* TiSnS3 (Pnma, No. 62): r²SCAN+rVV10 rigidity modulus 22.8 GPa, Young's modulus 56.4 GPa, Poisson's ratio ν 0.24, mass per unit volume 4.06 g/cm3, incompressibility K 33.4 GPa, universal anisotropy index A^U 1.2
* ordered Ba0.5Ca0.5Te (R-3m, No. 166): DFT-PBEsol mean atomic volume 36.3 Å³/atom
* MgCd2ZnO4 (Imma, No. 74), lithium replacing magnesium (Li_Mg), in the growth that favours it most: r²SCAN with HSE06 band edges defect formation energy at mid-gap 0.66 eV
* CdPbO2 (Pmm2, No. 25), at 8 GPa: HISS calculated direct band gap 2.768 eV